Calculated properties

Within r2SCAN, hexagonal Ba<sub>2</sub>Ag<sub>6</sub>Ga<sub>3</sub> (P-62m) is found to have an elastic shear modulus of 11.2 GPa, a Young's modulus of elasticity of 31.4 GPa, a lateral contraction ratio ν of 0.40, a ρ<sub>calc</sub> of 7.20 g/cm³, a bulk modulus (K) of 50.6 GPa and an A^U of 0.47. Within r²SCAN+rVV10, monoclinic SrAuSbTe<sub>3</sub> (P2<sub>1</sub>/m) is found to have an elastic shear modulus of 17.5 GPa, a Young's modulus of elasticity of 45.4 GPa, a lateral contraction ratio ν of 0.30, a ρ<sub>calc</sub> of 7.03 g/cm³, a bulk modulus (K) of 36.4 GPa and an A^U of 1.5. Within PBEsol, tetragonal ordered Hf<sub>0.2</sub>Zr<sub>0.8</sub>C (I4/mmm) is found to have an elastic shear modulus of 174 GPa and a Young's modulus of elasticity of 420 GPa. cubic Ni<sub>2</sub>ZrAl (Fm-3m) was studied in r2SCAN, where its elastic shear modulus equals 36 GPa and its Young's modulus of elasticity equals 100 GPa.